Computed values

Calculations on tetragonal Pt-Be-Zn compound Pt$_5$Be$_4$Zn (space group P4/mmm, tetragonal) with r²SCAN yield an absorption cross section per unit volume of a small sphere in water from 400 to 700 nm of 18 μm²/μm³ and an absorption cross section per unit volume of a small sphere in water from 700 to 1350 nm of 5.4 μm²/μm³.

With r²SCAN, we obtain for tetragonal ordered SrIn$_{0.5}$Ga$_2$Al$_{1.5}$ (space group P$\bar{4}$m2, tetragonal) an absorption cross section per unit volume of a small sphere in water from 400 to 700 nm of 9.4 μm²/μm³ and an absorption cross section per unit volume of a small sphere in water from 700 to 1350 nm of 4.8 μm²/μm³.

With r²SCAN, we obtain for cubic Rh-Zn compound RhZn$_6$ (space group Fm$\bar{3}$m, cubic) an absorption cross section per unit volume of a small sphere in water from 400 to 700 nm of 14 μm²/μm³ and an absorption cross section per unit volume of a small sphere in water from 700 to 1350 nm of 6.7 μm²/μm³.

With r2SCAN+rVV10, we obtain for orthorhombic KGaSnTe$_3$ (potassium gallium tin telluride) (space group Cmcm, orthorhombic) an absorption cross section per unit volume of a small sphere in water from 400 to 700 nm of 6.9 μm²/μm³ and an absorption cross section per unit volume of a small sphere in water from 700 to 1350 nm of 2.3 μm²/μm³.

Calculations on 1T-NbS2 (space group P-3m1) with r2SCAN+rVV10 yield an absorption cross section per unit volume of a small sphere in water from 400 to 700 nm of 22 μm²/μm³ and an absorption cross section per unit volume of a small sphere in water from 700 to 1350 nm of 7.7 μm²/μm³.

With r²SCAN, we obtain for hexagonal Zr-Sn compound Zr$_5$Sn$_3$ (space group P6$_3$/mcm, hexagonal) an absorption cross section per unit volume of a small sphere in water from 400 to 700 nm of 16 μm²/μm³ and an absorption cross section per unit volume of a small sphere in water from 700 to 1350 nm of 4.6 μm²/μm³.

With r²SCAN, we obtain for monoclinic ReGe$_2$ (rhenium germanide) (space group C2/m, monoclinic) an absorption cross section per unit volume of a small sphere in water from 400 to 700 nm of 5.8 μm²/μm³ and an absorption cross section per unit volume of a small sphere in water from 700 to 1350 nm of 4.1 μm²/μm³.

With r²SCAN, we obtain for tetragonal Hf-Pd-Cu compound HfPd$_6$Cu (space group P4/mmm, tetragonal) an absorption cross section per unit volume of a small sphere in water from 400 to 700 nm of 11 μm²/μm³ and an absorption cross section per unit volume of a small sphere in water from 700 to 1350 nm of 6.2 μm²/μm³.

Calculations on trigonal TaWC (tantalum tungsten carbide) (space group P3m1, trigonal) with r²SCAN yield an absorption cross section per unit volume of a small sphere in water from 400 to 700 nm of 13 μm²/μm³ and an absorption cross section per unit volume of a small sphere in water from 700 to 1350 nm of 4.6 μm²/μm³.

With r²SCAN, we obtain for trigonal Sc-Mg-Ir compound Sc$_3$MgIr$_8$ (space group P3m1, trigonal) an absorption cross section per unit volume of a small sphere in water from 400 to 700 nm of 11 μm²/μm³ and an absorption cross section per unit volume of a small sphere in water from 700 to 1350 nm of 3.1 μm²/μm³.

Calculations on tetragonal ordered LaAu$_2$Ga$_{1.5}$Al$_{0.5}$ (space group P$\bar{4}$m2, tetragonal) with r²SCAN yield an absorption cross section per unit volume of a small sphere in water from 400 to 700 nm of 22 μm²/μm³ and an absorption cross section per unit volume of a small sphere in water from 700 to 1350 nm of 6.3 μm²/μm³.

With r²SCAN, we obtain for monoclinic Mg-Ga-Al compound Mg$_4$Ga$_2$Al$_5$ (space group P2/m, monoclinic) an absorption cross section per unit volume of a small sphere in water from 400 to 700 nm of 6.1 μm²/μm³ and an absorption cross section per unit volume of a small sphere in water from 700 to 1350 nm of 1.4 μm²/μm³.

With r²SCAN, we obtain for hexagonal LaPd$_6$As$_4$ (lanthanum palladium arsenide) (space group P$\bar{6}$m2, hexagonal) an absorption cross section per unit volume of a small sphere in water from 400 to 700 nm of 19 μm²/μm³ and an absorption cross section per unit volume of a small sphere in water from 700 to 1350 nm of 6.8 μm²/μm³.

With r²SCAN, we obtain for orthorhombic SrAuZn$_2$Si (strontium gold zinc silicide) (space group Imm2, orthorhombic) an absorption cross section per unit volume of a small sphere in water from 400 to 700 nm of 19 μm²/μm³ and an absorption cross section per unit volume of a small sphere in water from 700 to 1350 nm of 6.5 μm²/μm³.

With r²SCAN, we obtain for Y6SbS4 (space group Cmcm) an absorption cross section per unit volume of a small sphere in water from 400 to 700 nm of 33 μm²/μm³ and an absorption cross section per unit volume of a small sphere in water from 700 to 1350 nm of 7.7 μm²/μm³.

With r²SCAN, we obtain for BaMg5Cu2 (space group Immm) an absorption cross section per unit volume of a small sphere in water from 400 to 700 nm of 23 μm²/μm³ and an absorption cross section per unit volume of a small sphere in water from 700 to 1350 nm of 3.7 μm²/μm³.